Computed values

Crystal, Space group, Method, Result
Ir5Mo4Mg, P4/mmm, SevenNet-l3i5 (machine-learned potential), unit cell volume (Z = 1) 152.9 Å³; volume per atom 15.29 Å³
B3 MgS, -, r²SCAN, unit cell volume 181.6 Å³; number of atoms in the cell 8; volume per atom 22.70 Å³
CaMg4Mn, P-6m2, MACE-MPA-0 (machine-learned potential), unit cell volume (12 atoms) 299.3 Å³
Zn3Y7, Amm2, r²SCAN, unit cell volume (Z = 2) 534.0 Å³